DFT results

Zr3C2 [Fddd]
functional: DFT-r2SCAN
C11: 310 GPa
C12: 98.6 GPa
C13: 74.7 GPa
C22: 296 GPa
C23: 86.1 GPa
C33: 334 GPa